PBEsol predicts that Hf$_3$O$_8$Si (Cmmm) (remark: doubtful) has a unit cell volume (Z = 2) of 267.4 Å³. SG4 gives OZr$_3$ (P6$_3$22) a volume of the conventional unit cell of 139.7 Å³ and a number of formula units Z of 2. vdW-DF-cx predicts that Br$_2$Ti (P$\bar{3}$m1) has a unit-cell volume (Z = 1) of 71.55 Å³. r2SCAN+rVV10 gives BF$_4$H$_4$N (P$\bar{4}$) a unit cell volume (Z = 1) of 97.70 Å³ and a volume per atom of 9.770 Å³.